Calculated properties

hexagonal RaIBr [#189]
functional: r2SCAN+rVV10
density: 6.12 g/cm³
energy above competing phases: 8 meV/atom
cohesive energy: 3.86 eV/atom

NiBe9 [R3m]
functional: r²SCAN
density: 2.78 g/cm³
energy above competing phases: 146 meV/atom
cohesive energy: 3.89 eV/atom
states at Fermi level: 0.26 per eV per atom

triclinic K5As2O4(N3)3 [#1]
functional: LDA
density: 2.57 g/cm³

cubic Cs2HgZnF6 [#225]
functional: r2SCAN+rVV10
density: 6.47 g/cm³
energy above competing phases: -4 meV/atom
cohesive energy: 3.49 eV/atom

Nb2CS2 [R-3m]
functional: r2SCAN+rVV10
density: 5.44 g/cm³
cohesive energy: 6.53 eV/atom
states at Fermi level: 0.31 per eV per atom

rhombohedral SnAs3 [#166]
functional: r²SCAN
density: 5.84 g/cm³
energy above competing phases: 0 meV/atom
cohesive energy: 3.01 eV/atom
states at Fermi level: 0.22 per eV per atom

orthorhombic CsAg2TaSe4 [#40], non-spin-polarized
functional: r2SCAN+rVV10
density: 5.74 g/cm³
cohesive energy: 4.08 eV/atom

tetragonal zinc carbodiimide (ZnCN2) [#122]
functional: r²SCAN
density: 3.34 g/cm³
energy above competing phases: -132 meV/atom
cohesive energy: 4.80 eV/atom

tetragonal Li2Sr2Y3As3 [#139], non-spin-polarized
functional: r2SCAN+rVV10
density: 3.55 g/cm³
cohesive energy: 3.92 eV/atom
states at Fermi level: 0.479 per eV per atom

cubic K2CoPdF6 [#225]
functional: r2SCAN+U
density: 4.10 g/cm³
energy above competing phases: 7 meV/atom

tetragonal Pd2AuIn [#139]
functional: r²SCAN
density: 13.07 g/cm³
energy above competing phases: 11 meV/atom
cohesive energy: 3.97 eV/atom
states at Fermi level: 0.25 per eV per atom

monoclinic Ca2FeSbO6 [#11]
functional: r2SCAN+U
density: 5.01 g/cm³
energy above competing phases: 19 meV/atom

rhombohedral NaZn4As3 [#166]
functional: PBE
density: 5.04 g/cm³
energy above competing phases: -14 meV/atom
cohesive energy: 2.07 eV/atom
states at Fermi level: 0.02 per eV per atom

triclinic Te6Br2Cl2 [#2]
functional: r2SCAN+D4
density: 4.67 g/cm³
energy above competing phases: 44 meV/atom

rhombohedral TiNb8Ga [#160]
functional: r²SCAN
density: 8.14 g/cm³
energy above competing phases: 65 meV/atom
cohesive energy: 5.97 eV/atom
states at Fermi level: 1.15 per eV per atom

monoclinic LiSbSiO5 [#9]
functional: r²SCAN
density: 4.28 g/cm³
energy above competing phases: 5 meV/atom
cohesive energy: 5.16 eV/atom

tetragonal BaPd2Al2 [#139]
functional: PBEsol
density: 6.40 g/cm³
states at Fermi level: 0.50 per eV per atom

orthorhombic BaPdH [#63]
functional: r²SCAN
density: 6.65 g/cm³
energy above competing phases: 123 meV/atom
cohesive energy: 3.34 eV/atom
states at Fermi level: 0.29 per eV per atom

monoclinic trisilver phosphate (Ag3PO4) [#8]
functional: r²SCAN
density: 6.19 g/cm³
cohesive energy: 4.13 eV/atom
expt.: Ag3PO4 (cubic, P-43n): density = 6.37 g/cm³ (298 K)

hexagonal Ca2Al3Si [#187]
functional: r²SCAN
density: 2.19 g/cm³
cohesive energy: 3.59 eV/atom
states at Fermi level: 0.417 per eV per atom

tetragonal Ti5CuSb2 [#140]
functional: r2SCAN+rVV10
density: 6.61 g/cm³
energy above competing phases: 19 meV/atom
cohesive energy: 4.75 eV/atom
states at Fermi level: 0.90 per eV per atom

monoclinic Ba2P7Br [#11]
functional: r²SCAN
density: 3.61 g/cm³
energy above competing phases: -23 meV/atom
cohesive energy: 3.85 eV/atom

Ca3Fe(SO4)4 [Pmm2]
functional: r²SCAN
density: 3.17 g/cm³
energy above competing phases: 37 meV/atom
cohesive energy: 4.97 eV/atom

orthorhombic Li12O5N2 [#47]
functional: r²SCAN
density: 1.98 g/cm³
cohesive energy: 3.83 eV/atom

CaMnCo4 [Cmmm]
functional: r²SCAN
density: 6.13 g/cm³
cohesive energy: 4.01 eV/atom
states at Fermi level: 0.48 per eV per atom

sulvanite Cu3NbSe4 [P-43m]
functional: r²SCAN
density: 5.49 g/cm³
energy above competing phases: -96 meV/atom
cohesive energy: 4.14 eV/atom

rhombohedral Ti3Nb3HgIn [#146]
functional: PBEsol
density: 8.71 g/cm³
states at Fermi level: 1.51 per eV per atom

CaLaAl2 [Amm2]
functional: r²SCAN
density: 3.29 g/cm³
energy above competing phases: 73 meV/atom
cohesive energy: 3.63 eV/atom
states at Fermi level: 0.85 per eV per atom

orthorhombic Ti4NiH5 [#36]
functional: r²SCAN
density: 4.69 g/cm³
energy above competing phases: 41 meV/atom
cohesive energy: 3.96 eV/atom
states at Fermi level: 0.45 per eV per atom

orthorhombic ZnMoTeO6 [#18]
functional: r2SCAN+D4
density: 5.47 g/cm³
energy above competing phases: 8 meV/atom
expt.: density = 5.3 g/cm³ (orthorhombic, directly measured, not from cell)

MnClF [Pmn21]
functional: r2SCAN+U
density: 3.57 g/cm³
energy above competing phases: 54 meV/atom

Sr4CaGaSi2 [I4/mcm]
functional: r²SCAN
density: 3.29 g/cm³
cohesive energy: 3.15 eV/atom
states at Fermi level: 0.196 per eV per atom